Calculations on SrGeTeO6 (P-31c) with r2SCAN yield a static dielectric constant κ of 9.1.

With r2SCAN, we obtain for Sr₂Al₃Si (R-3m) a bare plasma frequency ωpl of 4.41 eV, a root-mean-square Fermi velocity of 6.25 ×10⁵ m/s, a bulk resistivity × electron mean free path of 17.7 ×10⁻¹⁶ Ω m², a ħω_p,min of 4.03 eV, a largest principal value of ωp of 4.59 eV and an electrical resistivity times electron mean free path (ρ·λ) for transport along the best axis of 16.7 ×10⁻¹⁶ Ω m².

With HSE06 + spin-orbit coupling, we obtain for AlAs0.8125Sb0.1875/Al0.9375Ga0.0625P on GaAs(001) a band offset CBM(Al₀.₉₃₇₅Ga₀.₀₆₂₅P) − CBM(AlAs₀.₈₁₂₅Sb₀.₁₈₇₅) of -0.385 eV, a band offset VBM(AlAs₀.₈₁₂₅Sb₀.₁₈₇₅) − VBM(Al₀.₉₃₇₅Ga₀.₀₆₂₅P) of 0.720 eV, a theoretical band gap of AlAs₀.₈₁₂₅Sb₀.₁₈₇₅ of 1.54 eV and a theoretical band gap of Al₀.₉₃₇₅Ga₀.₀₆₂₅P of 1.87 eV.

Calculations on Nb₄Ge₃Sn (Pm) with HSEsol+SOC yield a theoretical electronic band gap of 0.00 eV.